Compound & Symmetry & System & Functional & Result \\
\hline
Ag2Al2TeSe3 & C2 & Mg on Al's site & r2SCAN+rVV10 with HSE06 band edges & (0/1−) CTL above the VBM 0.14 eV; (0/1−) CTL below the CBM 2.05 eV \\
orthorhombic YMg4Cu2 & Cmmm, #65 & - & DFT-r2SCAN & average Bader charge of Y 1.67 e; average Bader charge of Mg 0.91 e; average Bader charge of Cu -2.65 e \\
trigonal Cs2SeF6 & P-3m1, #164 & - & r2SCAN shifted to the HSE06 gap & optical absorption edge at 1 μm⁻¹ (direct transitions only) 5.75 eV; theoretical optical absorption onset relative to E_g 0.26 eV; optical absorption edge at 10 μm⁻¹ (direct transitions only) 5.75 eV; coefficient of direct absorption for 589 nm light 0.00 per μm; maximum theoretical PV efficiency for a 0.5-micrometer-thick absorber (direct absorption only) 0.0 % \\
GdPuO4 & I41/amd & - & r2SCAN+U & convex hull distance ΔE_hull 5 meV/atom; volumetric mass density 10.05 g/cm³ \\
KLiIrBr6 & P-31c & 193Ir Mössbauer spectrum & r2SCAN+rVV10 & Ir isomer shift δ (vs. Ir metal) -1.26 mm/s \\
Ga4SnBi & F-43m & 119Sn Mössbauer spectrum & DFT-r2SCAN & Sn IS vs. CaSnO3 or SnO2 3.12 mm/s; Sn quadrupole splitting 0.00 mm/s \\
cubic Hg3(PO4)Cl & P213, #198 & - & DFT-r2SCAN & valence-band separation E_v1 − E_v2 0.00 eV \\
K3SnSb3 & Cm & - & r2SCAN+rVV10 & ΔE_f -0.49 eV per atom \\